## GdYb3O4F [R3m, No. 160]
DFT (r2SCAN) results
magnetic moment: 0.00 μB per atom

## cubic K2SnBr6 [Fm-3m]
DFT (r2SCAN) results
magnetic moment: 0.00 μB per atom

## BiCrO3 [R3c, No. 161]
DFT (r2SCAN) results
magnetic moment: 0.00 μB per atom
experimental value: BiCrO3 (C2/c): saturation moment per atom 0.01 μB (in a saturating field, approximate weak net moment of antiferromagnet, below 120 K)

## Ho3Hg [P21/m, No. 11]
DFT (r2SCAN) results
remark: 4f moments left out
magnetic moment: 0.00 μB per atom